Tl2Pb3Se4 in P-3m1; r²SCAN+rVV10; magnetic moment: 0.00 μB/formula unit
NaInCl2 in Cm; r²SCAN+rVV10; net moment per formula unit: 0.00 μB
Ta₂TeS₃ in P2₁/m, no. 11; r2SCAN meta-GGA; total magnetic moment per formula unit: 0.00 μB
Sc₂O₂(SeO₃) in P-1, no. 2; r²SCAN+rVV10; total spin moment: 0.00 μB/formula unit
Co3PdNi4 in C2/m; r2SCAN meta-GGA; total magnetic moment: 8.75 μB per formula unit
Ti₂B₂C in R-3m, no. 166; r2SCAN meta-GGA; total magnetic moment: 0.00 μB/formula unit
Ta₃W₂SiB₂ in I4cm, no. 108; r2SCAN meta-GGA; net moment: 0.00 μB/formula unit
MnCd3O4 in Pmmm; GGA-PBEsol (remark: not the ground state); magnetic moment: 4.87 μB per formula unit
CoNiSi in Pnma, no. 62; r2SCAN meta-GGA (remark: the magnetic order is undecided); net moment per formula unit: 0.00 μB
Mg2TaN3 in Cmc21; PBE0; magnetic moment: 0.00 μB/formula unit
Rb4CuO2I2 in Fmmm; r²SCAN+rVV10; net magnetic moment: 0.00 μB per formula unit
TaSbN₂ in R-3m, no. 166; r²SCAN+rVV10; total magnetic moment: 0.00 μB/formula unit
FeRhPdZn in F-43m; HSE06 hybrid DFT; magnetic moment: 4.34 μB per formula unit
lithium niobate-type MgTiO₃; r2SCAN meta-GGA; total spin moment: 0.00 μB/formula unit
Ag₂FeSnS₄ in Fmm2, no. 42; r2SCAN meta-GGA; total magnetic moment: 0.00 μB per formula unit
BeSi₄O₉ in C2, no. 5; HSE06 hybrid DFT; total magnetic moment: 0.00 μB per formula unit
LaCrO₃ in R-3c, no. 167; r²SCAN+U; net moment: 0.00 μB/formula unit
HoRu2Si2 in I4/mmm; PBEsol+SOC (remark: other calculations of this phase find no net moment); total magnetic moment: 3.63 μB/formula unit
Co₄NiPt in C2, no. 5; r2SCAN meta-GGA; total spin moment: 8.41 μB per formula unit
Ruddlesden–Popper Sr₃V₂O₇ in I4/mmm, no. 139; r²SCANh; total magnetic moment: 0.00 μB/formula unit
BiNi₇O₁₂ in Cm, no. 8; PBE+U (remark: another spin order may be lower); total spin moment: 7.0 μB per formula unit
CoPt₇ in Fm-3m, no. 225; HSE06 hybrid DFT (remark: doubtful); magnetic moment per formula unit: 4.98 μB
GeSiAs in C2/m; r²SCAN+rVV10; magnetic moment per formula unit: 0.00 μB
TlCrO2Cl2 in Pmm2; DFT-LDA (remark: another spin order may be lower); total spin moment per formula unit: 2.99 μB
CuScSe2 in P3m1; r²SCAN+rVV10; magnetic moment: 0.00 μB per formula unit
SrNi₄As₂ in P4₂/mnm, no. 136; r2SCAN meta-GGA; net magnetic moment: 0.00 μB/formula unit
LaCe₃O₄ in Pm-3m, no. 221; r²SCAN+U; total magnetic moment: 0.00 μB per formula unit
K₂LiGaBi₂ in Ibam, no. 72; r²SCAN+rVV10; magnetic moment: 0.00 μB/formula unit
CdSbS₂Br in C2/m, no. 12; r²SCAN+rVV10; net moment per formula unit: 0.00 μB
tetragonal KN₃; r2SCAN meta-GGA; total magnetic moment per formula unit: 0.00 μ_B
Rb4Sn9 in I4mm; r2SCAN meta-GGA; total magnetic moment: 0.00 μB per formula unit
CaCo₂Si₄O₁₂ in C2, no. 5; r2SCAN meta-GGA (remark: other calculations of this phase find no net moment); net magnetisation: 8.00 μB per formula unit